Computed values

With r2SCAN shifted to the HSE06 gap, we obtain for Ba1 C4 O12 Zn3 (R32, No. 155) an onset of direct absorption at 1 per μm of 6.71 eV, a calculated onset above band gap of 0.81 eV, an onset of direct absorption at 10 per μm of 7.20 eV, a direct absorption at 589 nm of 0.00 per μm and an efficiency of an ideal solar cell 0.5 μm thick by direct absorption of 0.0 %.
Calculations on O12 Se3 Yb2 (P21/c, No. 14) with r2SCAN shifted to the HSE06 gap yield an onset of direct absorption at 1 per μm of 4.97 eV, a calculated onset above band gap of 0.02 eV, an onset of direct absorption at 10 per μm of 5.66 eV, a direct absorption at 589 nm of 0.00 per μm and an efficiency of an ideal solar cell 0.5 μm thick by direct absorption of 0.0 %.
With r2SCAN shifted to the HSE06 gap + SOC, we obtain for F6 K5 Tl1 (C2/m, No. 12) an onset of direct absorption at 1 per μm of 5.74 eV, a calculated onset above band gap of 0.04 eV, an onset of direct absorption at 10 per μm of 5.74 eV, a direct absorption at 589 nm of 0.00 per μm and an efficiency of an ideal solar cell 0.5 μm thick by direct absorption of 0.0 %.
With r2SCAN+rVV10 shifted to the HSE06 gap, we obtain for RaLa2Br8 (C2/m) an onset of direct absorption at 1 per μm of 4.59 eV, a calculated onset above band gap of 0.04 eV, an onset of direct absorption at 10 per μm of 4.69 eV, a direct absorption at 589 nm of 0.00 per μm and an efficiency of an ideal solar cell 0.5 μm thick by direct absorption of 0.0 %.